First-principles data

TaNb2C2 (space group R-3m) by r²SCAN → quadrupole coupling size (Nb) 13.2 MHz, highest NQR line (Nb) 2.20 MHz, field gradient Vzz (C) -0.05 ×10²¹ V/m², field gradient's asymmetry (C) 0.00
CaLa3Co (space group C2/m) by r²SCAN → quadrupole coupling size (Co) 105 MHz, highest NQR line (Co) 21.5 MHz
NH4In(HPO3)2 (space group P63mc) by r2SCAN+rVV10 → quadrupole coupling size (In) 12.6 MHz, highest NQR line (In) 2.10 MHz
In0.625Al0.375As0.5625P0.4375/In0.5625Ga0.4375As on InP(001) by HSE06 + spin-orbit coupling → electron barrier from the first layer into the second -0.556 eV, hole barrier from the first layer into the second -0.353 eV, calculated first layer's gap 1.510 eV, calculated second layer's gap 0.601 eV
In2SeS2 (space group P-3m1), holes by r2SCAN + spin-orbit coupling (remark: The undoped crystal's own electrons and holes change the coefficient by 10 μV/K or more up to 10¹⁸ per cm³ at 600 K and up to 10²⁰ at 900 K, and the second set's often at heavier doping and lower temperature too. Those values, of which some even have their sign reversed, hang on the gap, and on giving electrons and holes the same relaxation time. r2SCAN usually makes a gap too narrow. HSE06 gives these bands a gap of 1.02 eV) → Seebeck coefficient at 600 K (doping 1e+18 per cm³) 421 μV/K, Seebeck coefficient at 600 K (doping 1e+19 per cm³) 563 μV/K, Seebeck coefficient at 600 K (doping 1e+20 per cm³) 371 μV/K, Seebeck coefficient at 600 K (doping 1e+21 per cm³) 183 μV/K
SnMoF5 (space group C2/c) by r2SCAN+U → mean Bader basin volume (Sn) 21.6 Å³, mean Bader basin volume (Mo) 12.9 Å³, mean Bader basin volume (F) 14.4 Å³
LaRhIn (space group C2/m) by r²SCAN → absorption of a small sphere in water (400 to 700 nm) 17 μm²/μm³, absorption of a small sphere in water (700 to 1350 nm) 5.9 μm²/μm³
Ca4Rh (space group Pm-3m) by r²SCAN → permittivity at 633 nm (ε1) -5.0, permittivity at 633 nm (ε2) 9.8
Zr4AlC2S (space group P-6m2) by r²SCAN → permittivity at 633 nm (ε1) 2.6, permittivity at 633 nm (ε2) 14
CuZnRhF6 (space group P42nm) by r²SCAN → rms displacement along one axis at 298 K (Cu) 0.105 Å, rms displacement along one axis at 298 K (Zn) 0.093 Å, rms displacement along one axis at 298 K (Rh) 0.079 Å, rms displacement along one axis at 298 K (F) 0.117 Å
Hg3PI3 (space group Pm) by r2SCAN+rVV10 → electron mass (along b) 0.087 m_e, electron mass (at 9° from c) 0.18 m_e, electron mass (at 9° from the normal to the bc plane) 0.37 m_e
KNaSmTaO5 (space group P4/nmm), absolute temperature 300 K by r²SCAN → lattice thermal conductivity within one 100 nm grain (a) 2.4 W/(m K), lattice thermal conductivity within one 100 nm grain (b) 2.4 W/(m K), lattice thermal conductivity within one 100 nm grain (c) 1.4 W/(m K)
In2VTe4 (space group P-3m1), start: r²SCAN by spin-polarised G₀W₀@r2SCAN → margin from the conduction edge up to the lowest empty d level by G0W0 from r2SCAN 2.11 eV
Sr2Sc3Bi4 (space group P21/c) by r2SCAN+rVV10 → states at Fermi level with spin-orbit coupling 0.47 per eV per atom
Ba2PuNbO6 (space group C2/m) by r²SCAN → electron density of states mass 0.94 m_e, effective density of conduction states at 300 K 2.3e+19 per cm³, distance to the next conduction band of its spin 0.08 eV, distance to the conduction bottom of the other spin 0.34 eV, hole mass 15 m_e, hole density of states mass 9.9 m_e
amorphous Fe60Y25Si8B7 by r²SCAN (remark: a learned potential made the glass) → density 5.969 g/cm³, formation energy -0.005 eV/atom
HfCoNiGa (space group F-43m) by r²SCAN → states at Fermi level with spin-orbit coupling 0.21 per eV per atom
Tl2MoBr4Cl2 (space group C2/m) by r2SCAN+U+rVV10 → hole mass (at 22° from the normal to the ab plane) 0.92 m_e, hole mass (at 4° from [10−1]) 1.1 m_e, hole mass (along b) 4.2 m_e
VNi2B4 (space group Immm) by r²SCAN → states at the Fermi level per eV per atom of its element (V 3d) 0.86, states at the Fermi level per eV per atom of its element (Ni 3d) 0.86, states at the Fermi level per eV per atom of its element (B 2p) 0.19
La3RhAg (space group P-1) by r²SCAN → mean Bader charge (La) 1.05 e, mean Bader charge (Rh) -1.76 e, mean Bader charge (Ag) -1.39 e
SrCu2As2 (space group I4/mmm) by r²SCAN → width of hyperbolic range 0.48 eV, mean interband ε2 from 800 to 2500 nm 22
CuNiSe4 (space group P21/c) by r²SCAN → plasma frequency 2.80 eV, rms Fermi velocity 4.03 ×10⁵ m/s, resistivity times mean free path 25.8 ×10⁻¹⁶ Ω m², lowest plasma frequency 2.75 eV, highest plasma frequency 2.84 eV, resistivity times mean free path along best axis 24.6 ×10⁻¹⁶ Ω m²
SrPtCuGa2 (space group P4/nmm) by r²SCAN → nearest neighbours (Cu–Ga) 2.47 Å, nearest neighbours (Pt–Ga) 2.53 Å, nearest neighbours (Sr–Cu) 3.28 Å
CuInZrTe4 (space group Pm) by r2SCAN+rVV10 → density 5.88 g/cm³, energy above competing phases 128 meV/atom, cohesive energy 3.77 eV/atom, states at Fermi level 0.21 per eV per atom